DFT results

Ti3S2O4 [C2/m] by rVV10 -> directionally averaged hole effective mass (harmonic mean) 0.564 m0, Hill shear modulus 25.96 GPa, Hill-averaged Young's modulus 66.13 GPa, max. Γ phonon freq. (computed cell) 612.2 1/cm, Hill-averaged Poisson ratio 0.274
monoclinic C6H14S5 [C2, no. 5], pressure: 3 GPa by DFT (LDA) -> directionally averaged hole effective mass (harmonic mean) 1.167 m0